* NaSnSb (space group P63mc): r2SCAN+rVV10 average QTAIM charge of Na 0.83 e, average QTAIM charge of Sn -0.06 e, average QTAIM charge of Sb -0.78 e
* monoclinic Ca8Mg2Cu (space group C2/m, No. 12): r2SCAN average QTAIM charge of Ca 1.09 e, average QTAIM charge of Mg -2.73 e, average QTAIM charge of Cu -3.25 e